First-principles data

compound & symmetry & method & result \\
\hline
KBaScF6 & P-31c & r²SCAN & hole mass (in the ab plane) 26 m_e; hole mass (along c) 7.8 m_e \\
strontium vanadium fluoride (SrVF₆) & P1̄, #2 & r2SCAN+U & hole mass (at 16° from the normal to the ab plane) 18 m_e \\
Na₂Tl₂B₁₀O₁₇ & C2/c, #15 & r²SCAN & hole mass (at 2° from c) 2.8 m_e; hole mass (along b) 7.3 m_e; hole mass (at 2° from the normal to the bc plane) 13 m_e \\
lithium thallium plutonium oxide (Li₂TlPuO₆) & R3, #146 & r²SCAN & hole mass (in the ab plane) 2.7 m_e; hole mass (along c) 1.8 m_e \\
rubidium protactinium nitride (RbPaN₂) & R3̄m, #166 & r²SCAN & hole mass (in the ab plane) 0.73 m_e; hole mass (along c) 2.1 m_e \\
C22H20N2O8 & P-1 & r2SCAN+rVV10 & hole mass (at 15° from [01−1]) 3.3 m_e; hole mass (at 13° from [1−10]) 28 m_e \\
Sr2VO4Cl & Pbcm & r²SCAN & hole mass (along b) 1.5 m_e; hole mass (along a) 8.1 m_e; hole mass (along c) 13 m_e \\
Ca2Mn(BO3)2 & C2/m & r2SCAN+U & hole mass (at 13° from the normal to the ab plane) 34 m_e; hole mass (along b) 38 m_e \\
szaibelyite (Mg₂[B₂O₄(OH)](OH)) & - & r²SCAN & hole mass (along b) 6.8 m_e; hole mass (along a) 24 m_e \\
GeNTe & Cm, #8 & r2SCAN+rVV10 & hole mass (along b) 2.4 m_e; hole mass (at 10° from a) 2.6 m_e; hole mass (at 10° from the normal to the ab plane) 6.1 m_e \\
lead cerium chloride (PbCe₂Cl₂) & P3̄m1, #164 & r2SCAN+rVV10 & hole mass (in the ab plane) 1.1 m_e; hole mass (along c) 7.4 m_e \\
thallium chromium fluoride (TlCrF₃) & P4/mbm, #127 & r2SCAN+U & hole mass (in the ab plane) 5.1 m_e; hole mass (along c) 3.5 m_e \\
Tl₃CrSb₂Se₆ & C2/m, #12 & r2SCAN+rVV10 & hole mass (at 10° from c) 0.15 m_e; hole mass (at 10° from the normal to the bc plane) 0.71 m_e; hole mass (along b) 0.99 m_e \\
Rb₃Er(PO₄)₂ & P3̄m1, #164 & r²SCAN & hole mass (in the ab plane) 6.8 m_e; hole mass (along c) 3.8 m_e \\
K₃Lu(BO₃)₂ & Pnnm, #58 & r²SCAN & hole mass (along c) 1.7 m_e; hole mass (along b) 1.8 m_e; hole mass (along a) 12 m_e \\
cesium barium strontium bromide (Cs₃BaSr₂Br₉) & P3̄m1, #164 & r2SCAN+rVV10 & hole mass (in the ab plane) 2.3 m_e; hole mass (along c) 3.4 m_e \\
rubidium potassium gallium bromide (Rb₂KGaBr₄) & P2/m, #10 & r2SCAN+rVV10 & hole mass (at 2° from a) 3.0 m_e; hole mass (along b) 3.9 m_e; hole mass (at 2° from the normal to the ab plane) 8.7 m_e \\
LiPuO2(PO4) & P-1 & r²SCAN & hole mass (at 2° from [1−1−1]) 3.2 m_e \\
KNaBa₂(BO₃)₂ & C2/m, #12 & r²SCAN & hole mass (at 9° from [10−1]) 2.3 m_e; hole mass (along b) 3.6 m_e; hole mass (at 21° from the normal to the ab plane) 12 m_e \\
bismuth cadmium sulfide (Bi₂CdS₄) & C2/m, #12 & r2SCAN+rVV10 & hole mass (along b) 0.55 m_e; hole mass (at 12° from a) 1.1 m_e; hole mass (at 12° from the normal to the ab plane) 3.0 m_e \\
barium thulium cobalt oxide (BaTmCo₄O₇) & P1, #1 & r2SCAN+U & hole mass (at 10° from the normal to the ac plane) 3.8 m_e; hole mass (at 11° from a) 7.5 m_e; hole mass (at 2° from c) 40 m_e \\
cesium thallium tin chloride (CsTlSnCl₆) & P312, #149 & r2SCAN+rVV10 & hole mass (in the ab plane) 6.4 m_e; hole mass (along c) 11 m_e \\
C10H21Cl2N3OPt & P-1 & r2SCAN+rVV10 & hole mass (at 4° from c) 17 m_e; hole mass (at 8° from the normal to the ac plane) 46 m_e \\
Ni5O8 & C2/m & r2SCAN+U & hole mass (at 15° from the normal to the bc plane) 2.8 m_e; hole mass (along b) 5.1 m_e; hole mass (at 15° from c) 11 m_e \\
Ag₂GaSbSe₄ & I4̄, #82 & r2SCAN+rVV10 & hole mass (in the ab plane) 0.70 m_e; hole mass (along c) 0.92 m_e \\
lithium terbium erbium sulfide (Li₄Tb₃ErS₈) & R3̄m, #166 & r²SCAN & hole mass (in the ab plane) 2.2 m_e; hole mass (along c) 0.45 m_e \\
LiRuF5 & C2/c & r²SCAN & hole mass (along c) 3.2 m_e; hole mass (along b) 34 m_e \\
lanthanum gallium vanadium oxide (LaGaV₂O₈) & P3̄m1, #164 & r²SCAN & hole mass (in the ab plane) 1.4 m_e \\
CsTlSiTe₂S & C2/m, #12 & r2SCAN+rVV10 & hole mass (along b) 0.41 m_e; hole mass (at 7° from a) 6.0 m_e; hole mass (at 7° from the normal to the ab plane) 11 m_e \\
cesium nickel phosphide (Cs₂NiP₂) & Cmcm, #63 & r2SCAN+rVV10 & hole mass (along c) 0.80 m_e; hole mass (along a) 17 m_e \\
Cs₂ZnPH & P2₁/m, #11 & r2SCAN+rVV10 & hole mass (along b) 1.4 m_e; hole mass (at 18° from [101]) 2.4 m_e; hole mass (along [10−1]) 4.2 m_e \\
CsSmGeS4 & P212121 & r2SCAN+rVV10 & hole mass (along b) 0.36 m_e; hole mass (along a) 4.5 m_e; hole mass (along c) 29 m_e \\